compound & symmetry & theory & heat of formation [eV/atom] \\
\hline
Sr₂Mg₂Au₂SiGe₃ & C2, No. 5 & DFT (r2SCAN) & -0.57 \\